DFT results

Q: What does r²SCAN give for Y₅PtZn₄ (space group P4/mmm)?
A: The mean Bader charge (Y) is 1.54 e, the mean Bader charge (Pt) is -2.01 e and the mean Bader charge (Zn) is -1.42 e.

Task: estimate the r2SCAN+rVV10 result for Cs₂HgSn₃S₈ (space group P2₁2₁2₁).
Answer: formation energy -0.75 eV/atom